Computed values

compound & space group & functional & remark & Pugh ratio (K/G) & longitudinal speed of sound [km/s] & speed of sound (transverse waves) [km/s] & average acoustic velocity [km/s] & θ_D [K] & minimal lattice thermal conductivity (k_min) [W/(m·K)] & experiment \\
\hline
SrCaTe2 & P63/mmc & r²SCAN+rVV10 & - & 1.67 & 3.87 & 2.23 & 2.47 & 226 & 0.44 & - \\
PuMn2 & R-3m, #166 & r2SCAN & metallic, and in good metals electrons carry most of the heat & 1.23 & 3.42 & 2.14 & 2.35 & 267 & 0.62 & - \\
type-I clathrate Si & - & r2SCAN & - & 1.65 & 8.56 & 4.96 & 5.51 & 577 & 1.3 & Si (Fd-3m): longitudinal speed of sound = 9 km/s (anisotropic), transverse speed of sound = 5.35 km/s (298 K, isotropic average from elastic moduli); Si (diamond, Fd-3m): Debye temperature = 647 K (0 K) \\
Rh2AgZn9 & P4/mmm, #123 & r2SCAN & metallic, and in good metals electrons carry most of the heat & 2.77 & 4.63 & 2.29 & 2.57 & 318 & 0.89 & - \\